r2SCAN+rVV10 and r2SCAN gives RbDyS2 (R-3m) a position of the strongest infrared absorption band of 178 1/cm, an intensity of the strongest IR band of 1096 km/mol, a total infrared absorption intensity of 1372 km/mol and a max. polar LO freq. of 297 1/cm.
r2SCAN+U and HSE06 gives SrLaMnTaO6 (Pc) a position of the strongest infrared absorption band of 317 1/cm, an intensity of the strongest IR band of 967 km/mol, a total infrared absorption intensity of 10138 km/mol and a max. polar LO freq. of 759 1/cm.
r2SCAN+rVV10 and r2SCAN gives W3Te4Se2 (P-6m2) a position of the strongest infrared absorption band of 202 1/cm, an intensity of the strongest IR band of 243 km/mol, a total infrared absorption intensity of 283 km/mol and a max. polar LO freq. of 293 1/cm.
r2SCAN+U and HSE06 predicts that Cr2TeO6 (P42/mnm) has a position of the strongest infrared absorption band of 528 1/cm, an intensity of the strongest IR band of 2527 km/mol, a total infrared absorption intensity of 7378 km/mol and a max. polar LO freq. of 811 1/cm.
DFT (r2SCAN) gives Mg2TiSnO6 (R3) a position of the strongest infrared absorption band of 424 1/cm, an intensity of the strongest IR band of 2164 km/mol, a total infrared absorption intensity of 10274 km/mol and a max. polar LO freq. of 772 1/cm.
r2SCAN+rVV10 and r2SCAN predicts that In2Te2Se (I41md) has a position of the strongest infrared absorption band of 223 1/cm, an intensity of the strongest IR band of 197 km/mol, a total infrared absorption intensity of 644 km/mol and a max. polar LO freq. of 234 1/cm.
DFT (r2SCAN) gives YAB (YAl3(BO3)4) (R32) a position of the strongest infrared absorption band of 1259 1/cm, an intensity of the strongest IR band of 5090 km/mol, a total infrared absorption intensity of 17999 km/mol and a max. polar LO freq. of 1467 1/cm.
r2SCAN+U+rVV10 and HSE06 gives Mn3Sb2O4I4 (Cmce) a position of the strongest infrared absorption band of 517 1/cm, an intensity of the strongest IR band of 1663 km/mol, a total infrared absorption intensity of 6312 km/mol and a max. polar LO freq. of 682 1/cm.